Simulation summary

r²SCAN gives Gd<sub>3</sub>La<sub>5</sub>O<sub>12</sub> (P1) a shear modulus of 47.2 GPa, a Young's modulus (Y) of 126 GPa, a Poisson's ratio ν of 0.33, a crystal density of 6.49 g/cc, a bulk modulus under hydrostatic loading of 127 GPa and a universal anisotropy index A^U of 0.17.
r²SCAN gives B<sub>2</sub>KLaNa<sub>2</sub>Pd<sub>6</sub> (P6/mmm) a formation energy of -0.41 eV/atom.
r2SCAN+U predicts that LiNiO<sub>4</sub>Sn (Imma) has a hole effective mass along c of 1.4 m₀, a b-axis hole mass m<sub>h</sub>,b of 2.9 m₀ and a hole mass along the a-axis of 3.0 m₀.
r2SCAN+U predicts that F<sub>2</sub>FeO<sub>4</sub>PSr (P2<sub>1</sub>/c) (at 300 kelvin) has a median group velocity of heat-carrying phonons along the direction of lowest thermal conductivity of 1.7 km/s and a median lifetime of phonons carrying heat along the worst-conducting direction of 3.0 ps.
r2SCAN+rVV10 gives AsLa<sub>4</sub>Se<sub>3</sub> (Cmmm) a ρλ along the worst axis of 18.1 ×10⁻¹⁶ Ω m².
r²SCAN gives Ga<sub>2</sub>InSn<sub>2</sub> (P4/mbm) a volume per atom of 24.0 Å³/atom.
r²SCAN predicts that Ca3La2Si4 (P21/c) has an energy above the convex hull of 6 meV/atom, an atomisation energy per atom of 4.36 eV/atom and a crystal density of 3.59 g/cc.
r²SCAN predicts that CN<sub>3</sub>Zr<sub>4</sub> (Pm-3m) has an avg. Im ε<sub>inter</sub> for λ from 800 to 2500 nm of 13.
r2SCAN+rVV10 gives a-Si<sub>0.46</sub>C<sub>0.47</sub>H<sub>0.07</sub> (mass density 2.672 g cm⁻³) (remark: a learned potential made the glass) a hydrostatic pressure of -7.1 GPa.
r²SCAN gives Ag<sub>8</sub>BaZn<sub>4</sub> (I4/mmm) a distance between nearest zinc atoms of 2.63 Å, a shortest Ag–Zn bond length of 2.73 Å, a distance between nearest silver atoms of 2.82 Å and a shortest Ba–Ag bond length of 3.36 Å.
r2SCAN+U predicts that BaFeO<sub>3</sub> (Cmcm) has a maximum spin moment within an atomic sphere of 1.84 μB and a total energy of the lowest non-AM ordering minus that of the lowest AM ordering of -21 meV per magnetic atom.
r2SCAN with HSE06 band edges gives Pb on Na's site in NaPbB5O9 (P21/c) (remark: further charges may be stable) a ZPL (h⁺ capture at q = 0) of 4.54 eV, a d<sub>FC</sub> (hole capture, initial charge state 0) of 1.23 eV, a mean energy of the phonons coupled to hole capture by a centre of charge 0 of 60 meV, a classical activation energy for non-radiative capture of a hole by the defect with charge 0 of 2.22 eV, a photoluminescence peak energy for radiative recombination of a valence-band hole with the defect in charge state 0 of 3.31 eV and an emission bandwidth at 300 K for hole capture by a center of charge 0 of 0.71 eV.
r2SCAN with HSE06 band edges gives a vacancy on the oxygen sublattice in calcium hydroxychloride (Ca(OH)Cl) (P6<sub>3</sub>mc) (in the growth limit that most favours this defect) (remark: further charges may be stable) a formation energy for E<sub>F</sub> in the middle of the band gap of 1.87 eV.
r²SCAN gives B<sub>6</sub>Rh<sub>8</sub>Sr<sub>3</sub> (Fmmm) a L* (CIELAB colour) of 73, a CIELAB red-green coordinate a* of 0.00, a CIELAB b* of 4 and a C*<sub>ab</sub> of 4.
HSE06+D3(BJ) predicts that C<sub>4</sub>N<sub>5</sub>Se<sub>3</sub> (P-1) ((001) plane strained biaxially by +1%) has a calculated bandgap energy of 0.00 eV.
r2SCAN+rVV10 gives AlAsBa<sub>2</sub>Sb (P2<sub>1</sub>/m) an unscreened plasma energy of the conduction electrons of 2.27 eV, a lowest bare plasma energy over all polarisations of 0.97 eV, an energy of the lowest-lying plasmon of 10.94 eV, a total solar absorptance of an opaque surface of 68 %, a visible light transmittance of a 10 nm film of 52 % and a width of the hyperbolic region of 0.53 eV.